Calculated properties

r²SCAN+U run on FeO4V (Cmcm) finished: unit cell volume (Z = 4) = 286.6 Å³
DFT (LDA) run on Ga2HgV2Zn3 (Fmmm) finished: unit cell volume = 447.4 Å³, number of formula units Z = 4
DFT (LDA) run on ordered In0.5Sc0.5BN2 (I-42m) finished: unit cell volume (16 atoms) = 149.1 Å³
DFT (r2SCAN) run on Mo3Np2Si4 (P21/c) finished: unit cell volume = 305.8 Å³, number of formula units Z = 2
r²SCAN+rVV10 run on BaO5Ti2 (Pnma) finished: unit cell volume (32 atoms) = 434.9 Å³, volume per atom = 13.59 Å³
DFT (r2SCAN) run on Ba4Br10Sn (I4/m) finished: unit cell volume (30 atoms) = 1111 Å³, volume per atom = 37.02 Å³
rev-vdW-DF2 run on CS2 (P-3m1) finished: unit cell volume = 42.34 Å³, number of formula units Z = 1
DFT (r2SCAN) run on BFe2Si2Y2 (C2/m) finished: unit cell volume (14 atoms) = 224.1 Å³, volume per atom = 16.01 Å³
SevenNet-0 (machine-learned potential) run on LaNiPt3Ga6 (P-6m2) finished: unit cell volume = 189.5 Å³, number of atoms in the cell = 11
PET-OMat-S (machine-learned potential) run on ordered Ta0.5Nb1.5AsN (Cm) finished: unit cell volume (16 atoms) = 229.4 Å³
DFT (r2SCAN) run on Cu4NaSe4 (P63/mmc) finished: unit cell volume = 349.0 Å³, number of formula units Z = 2
DFT-PBEsol run on Rb2CO3 (P21/c) finished: unit cell volume (Z = 4) = 431.5 Å³
hybrid DFT (HSE06) run on CuMo5 (Cmmm) finished: unit cell volume (12 atoms) = 180.5 Å³
r²SCAN+rVV10 run on Ge3La8Sb3 (C2) finished: unit cell volume (Z = 2) = 863.2 Å³
DFT-PBE run on AlBTi3 (Pm-3m) finished: unit cell volume (5 atoms) = 77.82 Å³
PET-OMAD-S (machine-learned potential) run on ordered Zn4Al0.5Ga0.5 (C2/m) finished: unit cell volume (20 atoms) = 294.3 Å³, volume per atom = 14.71 Å³
DFT (r2SCAN) run on LaNiSi3 (Cmmm) finished: unit cell volume = 357.6 Å³, number of atoms in the cell = 20
DFT (r2SCAN) run on SrZnO2 (P3m1) finished: unit cell volume (4 atoms) = 59.52 Å³
r²SCAN+rVV10 run on BBaS3 (P1) finished: unit cell volume = 250.4 Å³, number of atoms in the cell = 10
PET-OMat-S (machine-learned potential) run on AlN4Ti4 (I4/m) finished: unit cell volume (18 atoms) = 188.4 Å³
DFT-PBE run on GeIn2O7Si (Cm) finished: unit cell volume = 285.7 Å³, number of atoms in the cell = 22
DFT-PBEsol run on Ag2In2SeTe3 (C2) finished: unit cell volume = 503.8 Å³, number of formula units Z = 2
r²SCAN+rVV10 run on CsScTe4 (C2/m) finished: unit cell volume = 880.3 Å³, number of atoms in the cell = 24
CHGNet 0.3.0 (machine-learned potential) run on CuPt-ordered InGaAs2 (R3m) finished: unit cell volume (hexagonal axes) = 319.5 Å³, number of formula units Z = 3
DFT (r2SCAN) run on NbMnPt2 (I4/mmm) (remark: not the ground state) finished: unit cell volume (Z = 2) = 122.9 Å³, volume per atom = 15.36 Å³
SevenNet-0 (machine-learned potential) run on LaYAgAl (P4mm) finished: unit cell volume = 104.3 Å³, number of formula units Z = 1, volume per atom = 26.07 Å³
DFT (r2SCAN) run on Ag18CuN6Se5O18 (P3) finished: unit cell volume (48 atoms) = 696.0 Å³
TM run on MgYPd2 (P4/mmm) finished: unit cell volume (4 atoms) = 73.87 Å³
rev-vdW-DF2 run on ordered GaSe0.625S0.375 (P3m1) finished: unit cell volume (16 atoms) = 379.1 Å³
r²SCAN+D3(BJ)-ATM run on InGa2Al3As6 (P3m1) finished: unit cell volume (12 atoms) = 281.5 Å³
DFT-PBE run on ordered Cd0.5Zn0.25Hg0.25Se (Pc) finished: unit cell volume = 452.4 Å³, number of atoms in the cell = 16, volume per atom = 28.27 Å³
DFT (r2SCAN) run on ScIn2Al (I-4m2) finished: unit cell volume = 169.4 Å³, number of formula units Z = 2, volume per atom = 21.17 Å³